Simulation summary

r2SCAN+rVV10 predicts that Au₂TlP in I4̄2d has a volume of the unit cell (16 atoms) of 404.8 Å³. PET-OMat-S (machine-learned potential) gives zincblende zirconium(IV) carbide in F4̄3m a volume of the unit cell (8 atoms) of 132.1 Å³ and a volume per atom of 16.52 Å³. r2SCAN gives Mn9Ga4Al3 in P4/mmm a volume of the unit cell (Z = 1) of 223.4 Å³. r2SCAN predicts that HfCu in P4/nmm has a volume of the unit cell (Z = 2) of 66.72 Å³ and a volume per atom of 16.68 Å³. r2SCAN gives Li₃ScBi₂ in P3̄m1 a volume of the unit cell of 126.5 Å³, a number of atoms in the cell of 6 and a volume per atom of 21.09 Å³. r2SCAN+rVV10 gives Mo₂PS₂ in R3̄m a volume of the unit cell (hexagonal axes, Z = 3) of 248.8 Å³ and a volume per atom of 16.58 Å³. r2SCAN predicts that Hf₃MoN₄ in P6̄m2 has a volume of the unit cell of 89.55 Å³ and a number of formula units Z of 1. r2SCAN+rVV10 gives FeAu₇ in Fm3̄m (remark: not the ground state) a volume of the unit cell (32 atoms) of 538.1 Å³ and a volume per atom of 16.81 Å³.